Calculated properties

At the PET-OMat-S (machine-learned potential) level, bcc gold shows a volume of the conventional unit cell of 36.01 Å³, a number of atoms in the cell of 2 and a volume per atom of 18.00 Å³.
At the r2SCAN meta-GGA level, In₃Au₄Si [Pmm2, no. 25] shows a volume of the conventional unit cell of 161.0 Å³ and a number of atoms in the cell of 8.